First-principles data

* NbLiO2 in R3m: r²SCAN refractive index n_⊥ for polarisation normal to c 3.226, refractive index for light polarized along the c axis 1.914
* I-WCu2S4 in I-42m: r²SCAN refractive index n_⊥ for polarisation normal to c 2.652, refractive index for light polarized along the c axis 2.204